According to r2SCAN, neutral V$_\text{Mg}$ in trigonal BaSr$_2$MgSi$_2$O$_8$ [P$\bar{3}$m1] (Mg-rich) has an unrelaxed defect formation energy of 10.81 eV and a ΔM$_{net}$ of 1.9 μB.

According to r2SCAN, neutral V$_\text{Mn}$ in cubic Mn$_7$Co [Im$\bar{3}$m] (site 6b at 0 0.5 0.5, Mn-rich) has an unrelaxed defect formation energy of 1.59 eV and a ΔM$_{net}$ of 3.3 μB.

At the r2SCAN level, neutral V$_\text{O}$ in orthorhombic Ba$_2$CaPd$_3$O$_6$ [Fmmm] (site 32p at 0.19 0.12 0.4, O-rich) shows an unrelaxed defect formation energy of 3.58 eV and a ΔM$_{net}$ of 0.0 μB.

According to r2SCAN, neutral V$_\text{Cu}$ in rhombohedral Cu$_3$TaSe$_3$S [R3m] (Cu-rich) has an unrelaxed defect formation energy of 1.10 eV.